DFT results

When Ga₂TeSeS [Cc, No. 9] (T = 300 K) is calculated with r2SCAN+rVV10, the κ_L along a is 2.7 W/mK, the LTC along the b-axis is 2.0 W/mK and the phonon thermal conductivity parallel to c is 3.4 W/mK.
When BaTiO₃ [C2/c, No. 15] (T = 300 K) is calculated with r²SCAN, the κ_ph is 1.6 W/mK, the phonon thermal conductivity of the isotopically pure crystal is 1.6 W/mK, the phonon thermal conductivity κ_ph in grains of size 100 nm is 1.5 W/mK, the thermal diffusivity of the lattice is 0.77 mm²/s, the constant-volume heat capacity is 2.09 MJ/(m³ K) and the heat-capacity-weighted relative anharmonic linewidth (% of phonon frequency) is 4.4. Experimentally, BaTiO3 (P4mm) has a thermal conductivity of 6.2 W/(m K) (300 K).
When La₂CoMnO₆ [P2₁/c, No. 14] (T = 300 K) is calculated with r2SCAN+U, the κ_L along a is 4.9 W/mK, the LTC along the b-axis is 4.2 W/mK and the phonon thermal conductivity parallel to c is 4.4 W/mK.
When Ti₂S [Pnnm, No. 58] (T = 600 K) is calculated with r²SCAN (remark: metallic, and in good metals electrons carry most of the heat; by PBEsol, their part is 8.7 W/(m K) at 300 K; the lattice part leaves out scattering by electrons, so may be too high), the κ_ph is 5.5 W/mK, the phonon thermal conductivity of the isotopically pure crystal is 5.6 W/mK, the phonon thermal conductivity κ_ph in grains of size 100 nm is 4.5 W/mK, the thermal diffusivity of the lattice is 2.0 mm²/s, the constant-volume heat capacity is 2.74 MJ/(m³ K) and the heat-capacity-weighted relative anharmonic linewidth (% of phonon frequency) is 0.98.
When Cr₂ReO₆ [P4₂/mnm, No. 136] (T = 600 K) is calculated with r2SCAN+U, the κ_L along a is 15 W/mK, the LTC along the b-axis is 15 W/mK and the phonon thermal conductivity parallel to c is 18 W/mK.
When Zn3FeCr8S16 [R3m] (at 300 K) is calculated with r²SCAN, the κ_ph is 15 W/mK, the phonon thermal conductivity of the isotopically pure crystal is 15 W/mK, the phonon thermal conductivity κ_ph in grains of size 100 nm is 6.4 W/mK, the thermal diffusivity of the lattice is 7.4 mm²/s, the constant-volume heat capacity is 2.05 MJ/(m³ K) and the heat-capacity-weighted relative anharmonic linewidth (% of phonon frequency) is 0.65.
When Li4SeO5 [C2/c] (at 600 K) is calculated with r²SCAN, the κ_L along a is 5.3 W/mK, the LTC along the b-axis is 3.1 W/mK and the phonon thermal conductivity parallel to c is 3.8 W/mK.
When NdAlGe₂O₇ [P2₁/c, No. 14] (T = 300 K) is calculated with r²SCAN, the κ_L along a is 5.7 W/mK, the LTC along the b-axis is 7.5 W/mK and the phonon thermal conductivity parallel to c is 5.3 W/mK.
When MnAlSi [I4mm, No. 107] (T = 600 K) is calculated with r²SCAN, the κ_L along a is 17 W/mK, the LTC along the b-axis is 17 W/mK and the phonon thermal conductivity parallel to c is 15 W/mK.
We ran r2SCAN+U on BaYCuCoO₅ [P4mm, No. 99] (T = 300 K) and found that its κ_L along a is 6.0 W/mK, its LTC along the b-axis is 6.0 W/mK and its phonon thermal conductivity parallel to c is 2.6 W/mK.
When HfTi₂Pt₄Sb₄ [I-42m, No. 121] (T = 600 K) is calculated with r²SCAN, the κ_ph is 4.7 W/mK, the phonon thermal conductivity of the isotopically pure crystal is 4.7 W/mK, the phonon thermal conductivity κ_ph in grains of size 100 nm is 2.8 W/mK, the thermal diffusivity of the lattice is 2.5 mm²/s, the constant-volume heat capacity is 1.87 MJ/(m³ K) and the heat-capacity-weighted relative anharmonic linewidth (% of phonon frequency) is 1.1.
When CaBe(PO4)F [P21/c] (at 600 K) is calculated with r²SCAN, the κ_ph is 2.4 W/mK, the phonon thermal conductivity of the isotopically pure crystal is 2.4 W/mK, the phonon thermal conductivity κ_ph in grains of size 100 nm is 2.2 W/mK, the thermal diffusivity of the lattice is 0.74 mm²/s, the constant-volume heat capacity is 3.23 MJ/(m³ K) and the heat-capacity-weighted relative anharmonic linewidth (% of phonon frequency) is 3.3.
When CuAlSiSe₄ [I-4, No. 82] (T = 300 K) is calculated with r²SCAN, the κ_L along a is 5.5 W/mK, the LTC along the b-axis is 5.5 W/mK and the phonon thermal conductivity parallel to c is 7.2 W/mK.
When GeSb2Se4 [R3m] (at 300 K) is calculated with r2SCAN+rVV10, the κ_L along a is 1.8 W/mK and the LTC along the b-axis is 1.8 W/mK.
We ran r2SCAN+rVV10 on HgGa₄Sb₄Te [R3m, No. 160] (T = 300 K) and found that its κ_ph is 3.2 W/mK, its phonon thermal conductivity of the isotopically pure crystal is 3.2 W/mK, its phonon thermal conductivity κ_ph in grains of size 100 nm is 2.5 W/mK, its thermal diffusivity of the lattice is 2.4 mm²/s, its constant-volume heat capacity is 1.34 MJ/(m³ K) and its heat-capacity-weighted relative anharmonic linewidth (% of phonon frequency) is 2.9.
When Ni₂PdF₆ [P4₂/mnm, No. 136] (T = 300 K) is calculated with r2SCAN+U, the κ_L along a is 8.2 W/mK, the LTC along the b-axis is 8.2 W/mK and the phonon thermal conductivity parallel to c is 10 W/mK.
When Sr₂CoRhO₆ [C2/m, No. 12] (T = 300 K) is calculated with r2SCAN+U (remark: metallic, and in good metals electrons carry most of the heat; the lattice part leaves out scattering by electrons, so may be too high), the κ_ph is 3.2 W/mK, the phonon thermal conductivity of the isotopically pure crystal is 3.2 W/mK, the phonon thermal conductivity κ_ph in grains of size 100 nm is 2.9 W/mK, the thermal diffusivity of the lattice is 1.1 mm²/s, the constant-volume heat capacity is 2.86 MJ/(m³ K) and the heat-capacity-weighted relative anharmonic linewidth (% of phonon frequency) is 3.6.
When layered double perovskite La₂CuSnO₆ (T = 600 K) is calculated with r²SCAN, the κ_L along a is 1.9 W/mK, the LTC along the b-axis is 2.1 W/mK and the phonon thermal conductivity parallel to c is 1.3 W/mK.
When Ca₂Sb [I4/mmm, No. 139] (T = 300 K) is calculated with r2SCAN+rVV10, the κ_ph is 3.9 W/mK, the phonon thermal conductivity of the isotopically pure crystal is 3.9 W/mK, the phonon thermal conductivity κ_ph in grains of size 100 nm is 2.8 W/mK, the thermal diffusivity of the lattice is 3.0 mm²/s, the constant-volume heat capacity is 1.28 MJ/(m³ K) and the heat-capacity-weighted relative anharmonic linewidth (% of phonon frequency) is 1.5.
When CaCrO4 [I41/a] (at 300 K) is calculated with r²SCAN, the κ_L along a is 3.8 W/mK, the LTC along the b-axis is 3.8 W/mK and the phonon thermal conductivity parallel to c is 2.7 W/mK.
We ran r²SCAN on CaMn2PN [Cmcm] (at 300 K) and found that its κ_ph is 11 W/mK, its phonon thermal conductivity of the isotopically pure crystal is 11 W/mK, its phonon thermal conductivity κ_ph in grains of size 100 nm is 7.2 W/mK, its thermal diffusivity of the lattice is 4.6 mm²/s, its constant-volume heat capacity is 2.44 MJ/(m³ K) and its heat-capacity-weighted relative anharmonic linewidth (% of phonon frequency) is 1.0.
When breathing pyrochlore CuGaCr₄S₈ (T = 300 K) is calculated with r²SCAN, the κ_ph is 17 W/mK, the phonon thermal conductivity of the isotopically pure crystal is 17 W/mK, the phonon thermal conductivity κ_ph in grains of size 100 nm is 6.3 W/mK, the thermal diffusivity of the lattice is 8.0 mm²/s, the constant-volume heat capacity is 2.07 MJ/(m³ K) and the heat-capacity-weighted relative anharmonic linewidth (% of phonon frequency) is 0.72.
When α-VTeO4 [P21/c] (at 300 K) is calculated with r2SCAN+U+rVV10, the κ_ph is 5.5 W/mK, the phonon thermal conductivity of the isotopically pure crystal is 5.6 W/mK, the phonon thermal conductivity κ_ph in grains of size 100 nm is 3.8 W/mK, the thermal diffusivity of the lattice is 2.3 mm²/s, the constant-volume heat capacity is 2.37 MJ/(m³ K) and the heat-capacity-weighted relative anharmonic linewidth (% of phonon frequency) is 1.4.
When shirokshinite (K₀.₅Na₀.₅MgSi₂O₅F) (T = 600 K) is calculated with r²SCAN, the κ_ph is 4.2 W/mK, the phonon thermal conductivity of the isotopically pure crystal is 4.2 W/mK, the phonon thermal conductivity κ_ph in grains of size 100 nm is 4.0 W/mK, the thermal diffusivity of the lattice is 1.4 mm²/s, the constant-volume heat capacity is 3.01 MJ/(m³ K) and the heat-capacity-weighted relative anharmonic linewidth (% of phonon frequency) is 4.0.